r²SCAN gives Y5Al3C4 (space group P4/mbm, tetragonal) a net magnetic moment of 0.00 μB/formula unit.

r²SCAN gives MnFe2Rh3 (space group P4/mmm, tetragonal) a total spin moment of 13.84 μB per formula unit.

r²SCAN predicts that LaLuAl2O6 (space group R3) has a magnetic moment of 0.00 μB per formula unit.

r²SCAN gives ZnTiN2 (space group P3m1, trigonal) a total spin moment per formula unit of 0.00 μB.

vdW-DF-cx predicts that Ba2CoSn (space group R3m, rhombohedral) has a total spin moment of 0.2 μB per formula unit.

r²SCAN predicts that Heusler LiNi2Ge (remark: the magnetic order is undecided) has a net moment of 0.23 μB/formula unit.

r2SCAN+rVV10 predicts that BaYMnSe4 (space group P-1) has a total spin moment of 0.00 μB/formula unit.

GGA-PBEsol gives CsMnOsO6 (space group P312, trigonal) (remark: another spin order may be lower) a net moment per formula unit of 3.46 μB.

r2SCAN+rVV10 gives Hf3SbN (space group Cmcm, orthorhombic) a net moment per formula unit of 0.00 μB.

r2SCAN+U+rVV10 gives CuWO3F2 (space group P21/m, monoclinic) a net magnetic moment per formula unit of 0.00 μB.

PBE+U predicts that NaLi4VO4 (space group Pmmn, orthorhombic) (remark: another spin order may be lower) has a net moment per formula unit of 2.0 μB.

GGA-PBE predicts that La2Fe13Si4 (space group C2/m, monoclinic) has a total magnetic moment of 25.67 μB per formula unit.

r²SCAN gives PrVO3 (space group Pm-3m, cubic) (remark: another spin order may be lower) a magnetic moment of 4.0 μB/formula unit.

HSE gives Cd2GeSiN4 (space group Pc, monoclinic) a total spin moment of 0.00 μB/formula unit.

PBEsol+U+SOC predicts that EuPt (space group P63/mmc, hexagonal) (remark: another spin order may be lower) has a net moment of 7.05 μB/formula unit.

r²SCAN gives BaSi3O4 (space group P-62c, hexagonal) a total spin moment per formula unit of 0.00 μB.

r²SCAN gives MgOs2Zn5 (space group Amm2, orthorhombic) a total magnetic moment of 0.00 μB/formula unit.

r2SCAN+rVV10 predicts that Cs3Cu2Cl7 (space group Ccce) has a net magnetic moment of 0.00 μB per formula unit.

r²SCAN gives TaNi3Al2 (space group P-3m1, trigonal) a total magnetic moment per formula unit of 0.00 μB.

HSE06+D3 predicts that TlCuAl2Te4 (space group I-4m2, tetragonal) has a total spin moment of 0.00 μB per formula unit.

r²SCAN gives ZnZr6N4 (space group P63/mmc, hexagonal) (remark: the magnetic order is undecided) a magnetic moment of 0.8 μB per formula unit.

r²SCAN gives CaCuO2 (space group C2/m, monoclinic) a magnetic moment per formula unit of 0.00 μB.

GGA-PBEsol predicts that SrSc3Te6 (space group C2/m, monoclinic) has a magnetic moment of 0.00 μB/formula unit.

r²SCAN gives Ba4La12Ni16Sn29Sb3 (space group Cmm2) a total magnetic moment of 0.00 μB per formula unit.

r²SCAN gives AcZnSnH (space group P3m1, trigonal) a magnetic moment of 0.00 μB/formula unit.

r²SCAN gives Na2LiP (space group F-43m, cubic) a net magnetic moment per formula unit of 0.00 μB.

HSE predicts that BaLa2ZnS5 (space group I4/mcm, tetragonal) has a total magnetic moment of 0.00 μB/formula unit.

PBEsol+U gives LaGd2SnO (space group P4/mmm, tetragonal) (remark: not the ground state) a total magnetic moment of 15.26 μB/formula unit.

r2SCAN+rVV10 gives Na4AlNH4 (space group R3m, rhombohedral) a net magnetic moment of 0.00 μB/formula unit.

r²SCAN gives La2NiRh2 (space group Cmce) a total magnetic moment of 0.00 μB/formula unit.

PBE0 predicts that Ca7Zr8Sn(BO3)16 (space group R-3) has a total magnetic moment per formula unit of 0.00 μB.

MS-PBEl gives MnSb2 (space group Pa-3, cubic) a net moment of 3.07 μB/formula unit.